## tetragonal Pt2MnTa (space group P4/mmm)
DFT-r2SCAN results
Ta-site field-gradient asymmetry parameter: 0.00
principal EFG component V_zz at the Mn site: 2.14 ×10²¹ V/m²
Mn-site field-gradient asymmetry parameter: 0.00